When ZrTaCoB6 [Pmma] is calculated with DFT-r2SCAN, the density is 8.22 g/cm³, the cohesive energy is 6.84 eV/atom and the states at Fermi level is 0.19 per eV per atom.

We ran r2SCAN+rVV10 on UMn2N [P4/nmm] and found that its density is 10.01 g/cm³, its energy above competing phases is 111 meV/atom, its cohesive energy is 5.10 eV/atom and its states at Fermi level is 0.69 per eV per atom.

When Ra4BiAsO [P4/nmm] is calculated with DFT-r2SCAN, the density is 7.13 g/cm³, the energy above competing phases is 44 meV/atom and the cohesive energy is 3.50 eV/atom.

When CrWO4 [C2/m] is calculated with DFT-r2SCAN, the density is 7.95 g/cm³, the energy above competing phases is -23 meV/atom and the cohesive energy is 6.15 eV/atom.

When tetragonal bilayer strontium ruthenate is calculated with DFT-r2SCAN, the density is 6.08 g/cm³, the energy above competing phases is 6 meV/atom, the cohesive energy is 5.38 eV/atom and the states at Fermi level is 0.18 per eV per atom.

When KCr3SeS4 [C2/m] is calculated with DFT-r2SCAN, the density is 3.71 g/cm³, the energy above competing phases is 30 meV/atom and the cohesive energy is 3.96 eV/atom.

When Ca5Sn3 [I4/mcm] is calculated with DFT-r2SCAN, the density is 3.61 g/cm³, the energy above competing phases is 6 meV/atom, the cohesive energy is 3.28 eV/atom and the states at Fermi level is 0.25 per eV per atom.

When K2MnWO5 [P4mm] is calculated with r2SCAN+U, the density is 5.21 g/cm³ and the energy above competing phases is 141 meV/atom.

When Cs2AgTaS4 [P-1] is calculated with r2SCAN+rVV10, the density is 4.71 g/cm³, the energy above competing phases is 7 meV/atom and the cohesive energy is 4.42 eV/atom.

When SnBrF [Pnma] is calculated with r2SCAN+rVV10, the density is 4.49 g/cm³, the energy above competing phases is 35 meV/atom and the cohesive energy is 3.56 eV/atom.

When TiBF [P-3m1] is calculated with r2SCAN+rVV10, the density is 4.24 g/cm³, the energy above competing phases is 76 meV/atom, the cohesive energy is 6.17 eV/atom and the states at Fermi level is 0.27 per eV per atom.

When BaAcScHfO6 [I-4] is calculated with DFT-r2SCAN, the density is 8.00 g/cm³ and the cohesive energy is 7.02 eV/atom.

We ran DFT-r2SCAN on Cs2Mg3Sn3O10 [C2/m] and found that its density is 5.17 g/cm³ and its cohesive energy is 4.61 eV/atom.

We ran DFT-r2SCAN on UPtAs [P63mc] and found that its density is 13.35 g/cm³, its cohesive energy is 5.67 eV/atom and its states at Fermi level is 0.53 per eV per atom.

When Sr2ScOsO6 [P21/c] is calculated with r2SCAN+rVV10, the density is 6.65 g/cm³, the energy above competing phases is -104 meV/atom and the cohesive energy is 6.23 eV/atom.

We ran r2SCAN+rVV10 on Nb3Si2 [P4/mbm] and found that its density is 7.05 g/cm³, its energy above competing phases is 16 meV/atom, its cohesive energy is 6.71 eV/atom and its states at Fermi level is 0.66 per eV per atom.

We ran r2SCAN+rVV10 on Tl2Bi3O4Br3 [P4/mmm] and found that its density is 8.38 g/cm³, its energy above competing phases is 0 meV/atom and its cohesive energy is 3.57 eV/atom.

When CsKNa2Te2 [P4mm] is calculated with r2SCAN+rVV10, the density is 3.51 g/cm³, the energy above competing phases is 22 meV/atom and the cohesive energy is 2.70 eV/atom.

When Li2NiAs [P4/nmm] is calculated with DFT-r2SCAN, the density is 4.89 g/cm³, the energy above competing phases is 145 meV/atom, the cohesive energy is 3.15 eV/atom and the states at Fermi level is 0.43 per eV per atom.

We ran r2SCAN+rVV10 on MnPdSn [F-43m] and found that its density is 7.91 g/cm³, its energy above competing phases is 33 meV/atom, its cohesive energy is 4.15 eV/atom and its states at Fermi level is 0.56 per eV per atom.

In experiments on HBO2 (phase not stated), the density is 1.79 g/cm³. We ran DFT-r2SCAN on metaboric acid [Cc] and found that its density is 2.64 g/cm³, its energy above competing phases is 63 meV/atom and its cohesive energy is 5.50 eV/atom.

When YTaO4 (phase not stated) is measured, the density is 7.5 g/cm³ (Nb-activated phosphor). We ran DFT-r2SCAN on M-yttrium tantalate and found that its density is 7.53 g/cm³, its energy above competing phases is -62 meV/atom and its cohesive energy is 7.47 eV/atom.

We ran DFT-r2SCAN on TaON [P213] and found that its density is 11.17 g/cm³, its energy above competing phases is 353 meV/atom and its cohesive energy is 7.02 eV/atom.

When PaTe3 [Cmcm] is calculated with rev-vdW-DF2, the density is 8.75 g/cm³, the energy above competing phases is 34 meV/atom and the states at Fermi level is 0.94 per eV per atom.